Computed values

Sc2AlN3 [P-3m1]
functional: rev-vdW-DF2
compression modulus: 215 GPa

TiTaSi2Sb2 [P4mm]
functional: r2SCAN meta-GGA
compression modulus: 131 GPa

AgLuSi [P-62m]
functional: r2SCAN meta-GGA
compression modulus: 102 GPa

Ir8Mn [I4/mmm]
functional: DFT (PBEsol)
compression modulus: 356 GPa